DFT results

compound; space group; theory; remark; result
BPt; P-3m1; PBE; -; magnetic moment 0.00 μB per formula unit
MnO4W; Cmmm; PBEsol+SOC; -; total spin moment per formula unit 0.00 μB
H3IrTh; P-6m2; r2SCAN; -; total spin moment 0.00 μB/formula unit
CaO40Sn16Zn7; Fmm2; r2SCANh; -; net magnetic moment 0.00 μB per formula unit
Al8Hf3Ni; C2/m; r2SCAN; -; magnetic moment per formula unit 0.00 μB
LiO2Sc; I4_1/amd; r2SCAN; -; net moment per formula unit 0.00 μB
As2BaCu2; I4/mmm; LDA; -; magnetic moment 0.00 μB/formula unit
Na2C3O7; C2; HSE06; -; magnetic moment 0.00 μB/formula unit
OTi3; P6_222; r2SCAN; -; magnetic moment 0.00 μB/formula unit
Nb2Ni3P4; Pnma; r2SCAN+rVV10; -; total spin moment 0.00 μB per formula unit
FeNiTi2O6; R3; vdW-DF-C09; another spin order may be lower; net magnetic moment 6.0 μB per formula unit
AsKP2Rb; Fmmm; r2SCAN+rVV10; -; magnetic moment 0.00 μB/formula unit
CdI2-type Cl2Ti; P-3m1; r2SCAN+U+rVV10; -; total spin moment 0.00 μB per formula unit
As3SbSn2; I4/mmm; r2SCAN+rVV10; -; magnetic moment 0.00 μB per formula unit
BBr4Na; I4_1/a; r2SCAN+rVV10; -; magnetic moment 0.00 μB per formula unit
BrCs; Cmcm; HSEsol; -; magnetic moment per formula unit 0.00 μB
HgSe2Te; P4_2/mmc; rev-vdW-DF2; -; net magnetic moment 0.00 μB per formula unit
Cl6CuU; C2/m; r2SCAN+U+rVV10; -; total spin moment per formula unit 1.00 μB
Rh4Co; I4/m; vdW-DF-C09; another spin order may be lower; magnetic moment 2.02 μB per formula unit
B2C4Mg3N4; C2/m; r2SCAN+rVV10; -; net magnetic moment 0.00 μB per formula unit
ilmenite-type GeMnO3; -; SCAN; -; total magnetic moment 0.00 μB/formula unit
AgP3S6Zr6; P-31m; r2SCAN; -; total magnetic moment per formula unit 0.00 μ_B
h-InO3Y; -; r2SCAN+rVV10; -; total magnetic moment 0.00 μB/formula unit
Ge4Ra3Se; I4/mcm; r2SCAN; -; net moment per formula unit 0.00 μB